GdYbS3 (Cmcm) was studied in r2SCAN shifted to the HSE06 gap, where its computed offset of the absorption onset above the band gap equals 0.08 eV, its E_onset (direct absorption, α = 10/μm) equals 1.85 eV, its α_dir(589 nm) equals 59 per μm and its theoretical maximum power conversion efficiency of a 0.5 μm thick solar cell from direct absorption equals 26.9 %.
C18H13ClN2O2 (P-1) was studied in r2SCAN+rVV10 shifted to the HSE06 gap, where its computed offset of the absorption onset above the band gap equals 0.09 eV, its E_onset (direct absorption, α = 10/μm) equals 2.67 eV, its α_dir(589 nm) equals 0.00 per μm and its theoretical maximum power conversion efficiency of a 0.5 μm thick solar cell from direct absorption equals 10.5 %.
Within r2SCAN+U+rVV10 shifted to the HSE06 gap, Pb3VBr2Cl6 (C2/m) is found to have a computed offset of the absorption onset above the band gap of 0.72 eV, an E_onset (direct absorption, α = 10/μm) of 4.54 eV, an α_dir(589 nm) of 0.00 per μm and a theoretical maximum power conversion efficiency of a 0.5 μm thick solar cell from direct absorption of 2.8 %.
NpAm6O12 (R-3) was studied in r2SCAN shifted to the HSE06 gap, where its computed offset of the absorption onset above the band gap equals 0.05 eV, its E_onset (direct absorption, α = 10/μm) equals 1.42 eV, its α_dir(589 nm) equals 35 per μm and its theoretical maximum power conversion efficiency of a 0.5 μm thick solar cell from direct absorption equals 31.9 %.